Crystal  Space group  experiment  Functional  Cp at 300 K (PBEsol) [J/(mol K)]
orthorhombic ordered Ga0.2Al0.8  Cmcm, no. 63  -  PBEsol, quasi-harmonic to first order, at constant pressure  24.5
orthorhombic CuGe2P3  Imm2, no. 44  CuGe2P3 (phase not stated): heat capacity 130 J/(mol K) (300 K)  PBEsol, quasi-harmonic to first order, at constant pressure, with the electrons' part, if any  132.6